Within BEEF-vdW, the Au-Ni-In compound AuNi2In [I-4m2] is found to have a cell volume of 122.4 Å³ and a number of atoms in the cell of 8. Within GGA-PBEsol, CuZnO2 (copper zinc oxide) [P3m1] is found to have a cell volume (Z = 1) of 45.84 Å³. Chevrel-phase Mo6ErSe8 was studied in r²SCAN, where its cell volume (hexagonal axes, Z = 3) equals 919.4 Å³ and its volume per atom equals 20.43 Å³. Within GGA-PBE, ScYN2 (scandium yttrium nitride) [C2] is found to have a cell volume (Z = 6) of 315.7 Å³. ScGaO3 [C2/c] was studied in GGA-PBEsol, where its cell volume (40 atoms) equals 499.3 Å³. Within PET-OMat-S (machine-learned potential), Ru4NiAl3Ge2 (ruthenium nickel aluminum germanide) [C2/m] is found to have a cell volume of 267.5 Å³, a number of formula units Z of 2 and a volume per atom of 13.38 Å³. Within PET-OMAD-S (machine-learned potential), CuPt-ordered InAs0.5Sb0.5 is found to have a cell volume (hexagonal axes, 12 atoms) of 376.7 Å³. Within r2SCAN+rVV10, RhNbF8 (rhodium niobium fluoride) [C2/c] is found to have a cell volume of 450.4 Å³ and a number of atoms in the cell of 40. Cd2Zn5O7 [R3m] was studied in r²SCAN, where its cell volume (hexagonal axes, Z = 3) equals 543.4 Å³. SnHfGe2O7 [C2] was studied in MACE-MPA-0 (machine-learned potential), where its cell volume equals 308.7 Å³ and its number of atoms in the cell equals 22. Within GGA-PBEsol, the Be-V compound Be12V [I4/mmm] is found to have a cell volume (26 atoms) of 216.1 Å³. Within TM, ScZrTi2As2 (scandium zirconium titanium arsenide) [I4mm] is found to have a cell volume (12 atoms) of 209.9 Å³ and a volume per atom of 17.49 Å³. AlGa3N2Sb2 [Pmm2] was studied in r²SCAN, where its cell volume equals 148.3 Å³ and its number of formula units Z equals 1. Within vdW-DF-cx, A-type Y2O3 [P-3m1] is found to have a cell volume of 67.03 Å³, a number of atoms in the cell of 5 and a volume per atom of 13.41 Å³. Within GGA-PBE, W5Si3 [I4/mcm] is found to have a cell volume (Z = 4) of 465.3 Å³. BaSi6N8 [Imm2] was studied in r²SCAN, where its cell volume equals 359.4 Å³ and its number of atoms in the cell equals 30.